Task: estimate the r2SCANh result for CaLu2O4 in P2/m.
Answer: net magnetic moment 0.00 μB/formula unit

Task: estimate the DFT-r2SCAN result for SrAl2C2 in P-3m1.
Answer: magnetic moment per formula unit 0.00 μB

Q: What does r2SCAN+rVV10 give for monoclinic Al₂GaAsS₃ in Cm?
A: The magnetic moment is 0.00 μB per formula unit.

Q: What does DFT-r2SCAN give for hexagonal VMoS₂Se₂ in P6̄m2?
A: The total magnetic moment is 0.92 μB/formula unit.

Task: estimate the DFT-r2SCAN result for tetragonal Be₂YbSi₂ in I4/mmm.
Answer: net magnetic moment 0.00 μB per formula unit

Task: estimate the DFT-r2SCAN result for BaGeSi3O9 in P-6c2.
Answer: net magnetic moment 0.00 μB per formula unit

Task: estimate the DFT-r2SCAN result for zinc-blende GeC in F-43m.
Answer: net moment per formula unit 0.00 μB

Task: estimate the DFT-r2SCAN result for orthorhombic Pd₃RhV₂ in Pmm2.
Answer: total spin moment 0.00 μB/formula unit

Q: What does r2SCAN+U give for scheelite-type BaMoO4 in I41/a?
A: The magnetic moment per formula unit is 0.00 μB.

Task: estimate the DFT-r2SCAN result for orthorhombic RuMoHf in Pnma.
Answer: net moment per formula unit 0.00 μB

Task: estimate the DFT-r2SCAN result for orthorhombic Co₃Mn₂NbB₃ in Pmma.
Answer: magnetic moment 9.12 μB/formula unit

Q: What does r2SCAN+rVV10 give for monoclinic Mo₃Ta₅AsSe₁₅ in Cm?
A: The magnetic moment is 0.00 μB/formula unit.

Task: estimate the r2SCAN+rVV10 result for cubic PbAcBa₂ in Fm3̄m.
Answer: total magnetization 0.00 μB per formula unit

Q: What does DFT-r2SCAN give for cubic PbScK in F4̄3m?
A: The total magnetic moment is 0.00 μB per formula unit.

Q: What does r2SCAN+rVV10 give for tetragonal Er₄GeSe₃ in I4/mmm (remark: 4f moments left out)?
A: The total spin moment is 0.00 μB per formula unit.

Q: What does DFT-r2SCAN give for Y2(SeO4)3 in Pbcn?
A: The net moment m per formula unit is 0.00 μ_B.